Crystal; Symmetry; Case; Theory; Remark; Result
LiRh2Si2; P4/mbm; -; DFT (r2SCAN); -; "shear modulus 76.2 GPa; Young's modulus 200 GPa; Poisson ratio 0.31; density 6.68 g/cm³; hydrostatic bulk modulus 179 GPa; universal anisotropy index 0.53"
CH3Cl3Sn; Pnma, no. 62; at a pressure of 1 GPa; vdW-DF-cx; doubtful; hole mass (harmonic mean over directions) 1.394 m_e